Simulation summary

Q: What does PET-OMAD-S (machine-learned potential) give for orthorhombic Ca3VN3 (space group Cmcm, No. 63)?
A: The conventional cell volume (28 atoms) is 433.7 Å³.

Q: What does DFT-PBE give for tetragonal ZrSn3O8 (space group I-42m, No. 121)?
A: The unit cell volume is 282.6 Å³ and the number of formula units Z is 2.

Task: estimate the r2SCAN+rVV10 result for Sb4Te3Se6 (space group P-3m1).
Answer: unit cell volume 806.0 Å³ and number of atoms in the cell 26

Q: What does rSCAN give for trigonal BaSnCO (space group P3m1, No. 156)?
A: The conventional cell volume (Z = 1) is 82.27 Å³ and the volume per atom is 20.57 Å³.